Computed values

K2LiInAs2 in Cmce, O on As's site, site 8f at 0 0.1 0.23, in the growth that favours it most by r²SCAN+rVV10 with HSE06 band edges (remark: further charges may be stable) => defect formation energy of the +1 charge state for E_F at the valence band edge 0.94 eV, defect formation energy of the 0 charge state for E_F at the valence band edge 2.16 eV, defect formation energy of the -1 charge state for E_F at the valence band edge 3.33 eV
ordered Sr0.75Ca0.25O in Cmmm, Sr-on-Ca antisite defect, under the most favorable growth conditions for the defect by r²SCAN with HSE06 band edges (remark: Its formation energy is below zero at every Fermi level, so either the crystal takes up this defect in bulk, or a competing phase that would limit it isn't listed) => defect formation energy of the 0 charge state for E_F at the valence band edge -0.18 eV
Al2CS in I-42d, S-on-C antisite defect, under the most favorable growth conditions for the defect by r²SCAN with HSE06 band edges (remark: further charges may be stable) => defect formation energy of the +2 charge state for E_F at the valence band edge -2.81 eV, defect formation energy of the +1 charge state for E_F at the valence band edge -0.46 eV, defect formation energy of the 0 charge state for E_F at the valence band edge 2.01 eV
ordered Mg0.5Hg0.5O in R-3m, Hg-on-Mg antisite defect, at the chemical potentials of the host's decomposition phases by r²SCAN with HSE06 band edges => defect formation energy of the +2 charge state for E_F at the valence band edge -0.48 eV, defect formation energy of the +1 charge state for E_F at the valence band edge -0.03 eV, defect formation energy of the 0 charge state for E_F at the valence band edge 1.00 eV, defect formation energy of the -2 charge state for E_F at the valence band edge 8.23 eV
Zn4V2O9 in P21, Zn vacancy, site 2a at 0.26 0.38 0.74, in the growth that favours it most by r²SCAN with HSE06 band edges (remark: further charges may be stable) => defect formation energy of the +2 charge state for E_F at the valence band edge 2.56 eV, defect formation energy of the +1 charge state for E_F at the valence band edge 3.39 eV, defect formation energy of the 0 charge state for E_F at the valence band edge 4.03 eV, defect formation energy of the -2 charge state for E_F at the valence band edge 6.17 eV
zinc-blende aluminium phosphide, substitutional C impurity at the P site, under the most favorable growth conditions for the defect by r²SCAN with HSE06 band edges => defect formation energy of the 0 charge state for E_F at the valence band edge 2.23 eV, defect formation energy of the -1 charge state for E_F at the valence band edge 2.37 eV
sulvanite copper niobium sulfide, substitutional Mg impurity at the Cu site, under the most favorable growth conditions for the defect by r²SCAN with HSE06 band edges => defect formation energy of the +1 charge state for E_F at the valence band edge 0.33 eV, defect formation energy of the -1 charge state for E_F at the valence band edge 5.17 eV
inverse spinel Mg2SnO4 in Imma, Sn on Mg's site, site 4c at 0.25 0.25 0.25, in the growth that favours it most by r²SCAN with HSE06 band edges (remark: further charges may be stable) => defect formation energy of the +2 charge state for E_F at the valence band edge -5.29 eV